Computed values

When PF5 (space group #194) (at 1.5 GPa) is calculated with HSE06+D3 (remark: doubtful: two programs disagree under rVV10), the cell volume per atom is 12.3 Å³ per atom.

We ran HSEsol on HfZrSnC (hafnium zirconium tin carbide) (space group #164) and found that its cell volume per atom is 17.2 Å³ per atom.

When NiMnSb2O8 (space group Cmmm) is calculated with SevenNet-0 (machine-learned potential), the cell volume per atom is 11.3 Å³ per atom.

When Cd2Zn2PSe2Br (space group #17) is calculated with r²SCANh, the cell volume per atom is 25.9 Å³ per atom.